First-principles data

Calculations on the erbium niobium selenide ErNb₄Se₈ [No. 187] with r2SCAN+rVV10 yield a volume of the unit cell (Z = 1) of 298.1 Å³.

Calculations on the indium copper antimonide InCuSb₂ [No. 65] with PET-OMAD-S (machine-learned potential) yield a volume of the unit cell of 192.9 Å³ and a number of formula units Z of 2.

With r2SCAN+rVV10, we obtain for the rubidium magnesium phosphide RbMg₄P₃ [No. 123] a volume of the unit cell of 191.3 Å³ and a number of atoms in the cell of 8.

Calculations on VO [P4/nmm] with PBEsol yield a volume of the unit cell (4 atoms) of 34.71 Å³.

With r2SCAN, we obtain for GaZnCu₄TiSc [No. 123] a volume of the unit cell (8 atoms) of 110.1 Å³ and a volume per atom of 13.76 Å³.

Calculations on PbCuSeTe [No. 38] with rVV10 yield a volume of the unit cell of 215.3 Å³, a number of formula units Z of 2 and a volume per atom of 26.92 Å³.

Calculations on thallium trifluoride (TlF₃) [No. 62] with r2SCAN+rVV10 yield a volume of the unit cell (16 atoms) of 195.4 Å³.

With r2SCAN+rVV10, we obtain for the nickel copper sulfide NiCuS₄ [No. 15] a volume of the unit cell of 415.2 Å³, a number of formula units Z of 4 and a volume per atom of 17.30 Å³.

Calculations on the cesium sodium lutetium fluoride Cs₂NaLuF₆ [No. 225] with PBE0 yield a volume of the unit cell of 744.4 Å³ and a number of atoms in the cell of 40.

Calculations on β-Sn₃Co with r2SCAN yield a volume of the unit cell of 1347 Å³, a number of atoms in the cell of 64 and a volume per atom of 21.04 Å³.

With PBEsol, we obtain for the Co-Ir-In compound CoIr₂In₃ [No. 164] a volume of the unit cell (6 atoms) of 96.44 Å³.

With PET-OMAD-S (machine-learned potential), we obtain for K₂SiAsP [No. 46] a volume of the unit cell of 557.1 Å³ and a number of formula units Z of 4.

Calculations on the silver copper fluoride AgCu₇F₁₂ [No. 204] with r2SCAN yield a volume of the unit cell of 462.4 Å³, a number of atoms in the cell of 40 and a volume per atom of 11.56 Å³.

Calculations on the lead iridium rhodium nitride Pb₂IrRhN₂ [No. 47] with HSE06 yield a volume of the unit cell (6 atoms) of 112.4 Å³ and a volume per atom of 18.74 Å³.

Calculations on the lead manganese iodide PbMnI₄ [No. 12] with r2SCAN+U+rVV10 yield a volume of the unit cell of 461.8 Å³ and a number of formula units Z of 2.

Calculations on the strontium molybdenum tungsten sulfide SrMo₄W₂S₈ [No. 2] with r2SCAN (remark: doubtful: the cells may differ in a second way, such as a distortion that only some of them made, so their differences needn't come from the stated change) yield a volume of the unit cell of 291.0 Å³ and a number of formula units Z of 1.

Calculations on the Lu-Tl compound LuTl₃ [No. 221] with PW91 yield a volume of the unit cell of 108.1 Å³, a number of formula units Z of 1 and a volume per atom of 27.03 Å³.

With LDA, we obtain for InGaP2 [P3m1] a volume of the unit cell of 89.01 Å³ and a number of formula units Z of 1.

With r2SCAN0, we obtain for the sodium calcium oxide NaCa₂₆O₂₇ [No. 225] a volume of the unit cell (Z = 4) of 2946 Å³ and a volume per atom of 13.64 Å³.

Calculations on the zinc indium gallium telluride ZnInGaTe₄ [No. 82] with SevenNet-l3i5 (machine-learned potential) yield a volume of the unit cell (14 atoms) of 465.8 Å³ and a volume per atom of 33.27 Å³.

With LDA, we obtain for NaTaF6 [Fm-3m] a volume of the unit cell of 555.1 Å³ and a number of atoms in the cell of 32.

With r2SCAN+U+rVV10, we obtain for CuH₁₀P₄O₁₆ [No. 2] a volume of the unit cell of 284.3 Å³ and a number of atoms in the cell of 31.

Calculations on the scandium niobium aluminum carbide Sc₂NbAlC [No. 123] with r2SCAN+rVV10 yield a volume of the unit cell of 85.00 Å³ and a number of atoms in the cell of 5.

Calculations on lead manganite (PbMnO₃) [No. 62] with r2SCAN yield a volume of the unit cell (Z = 4) of 260.8 Å³.

Calculations on Ba2V4Te3O18 [C2/c] with r2SCAN yield a volume of the unit cell of 1650 Å³ and a number of atoms in the cell of 108.

With PET-OMAD-S (machine-learned potential), we obtain for Sn₂GeSi₂ [No. 44] a volume of the unit cell (20 atoms) of 516.7 Å³.

Calculations on Ga₂SSeTe [No. 8] with PET-OMat-S+D3(BJ) (machine-learned potential) yield a volume of the unit cell of 256.9 Å³ and a number of formula units Z of 2.

With r2SCAN, we obtain for Sn₅Se₄Te [No. 139] a volume of the unit cell of 566.8 Å³ and a number of atoms in the cell of 20.

Calculations on Zn₂SeO [No. 115] with PBEsol yield a volume of the unit cell of 65.82 Å³ and a number of atoms in the cell of 4.

With LDA, we obtain for CrCo2Ge [Fm-3m] a volume of the unit cell (16 atoms) of 176.7 Å³.

With r2SCAN, we obtain for BaSrTi2O6 [I4mm] a volume of the unit cell (20 atoms) of 249.1 Å³.

With PBE, we obtain for the scandium nickel silicide Sc₆NiSi₃ [No. 11] a volume of the unit cell of 397.0 Å³ and a number of atoms in the cell of 20.